Compound, Space group, System, Method, Remark, Result
Mg₈B₅N₁₀I, Imma, "B vacancy, site 8h at 0 0.11 0.1", r²SCAN with HSE06 band edges, -, unpaired electrons (charge +3) 0.00; unpaired electrons (charge +2) 1; unpaired electrons (charge +1) 2; unpaired electrons (charge 0) 1; unpaired electrons (charge -1) 0.00
Pnnm CuSe2(010) on Pna21 MgGeN2(010), -, -, r²SCAN+rVV10, this method failed a lab check: work of separation, work of separation 0.83 J/m²